When NiO<sub>6</sub>W<sub>2</sub> (space group #58) is calculated with r2SCAN+U, the volume of the conventional unit cell (Z = 2) is 199.6 Å³.
We ran r²SCAN on As<sub>2</sub>CaRh (space group #129) and found that its cell volume is 160.8 Å³, its number of atoms in the cell is 8 and its volume per atom is 20.10 Å³.
When Bi<sub>3</sub>SbSe<sub>2</sub>Te<sub>4</sub> (space group #160) is calculated with rVV10, the volume of the conventional unit cell (hexagonal axes) is 1002 Å³ and the number of atoms in the cell is 30.
When GeMnNa<sub>2</sub>S<sub>4</sub> (space group #82) is calculated with HISS, the unit cell volume (16 atoms) is 382.1 Å³.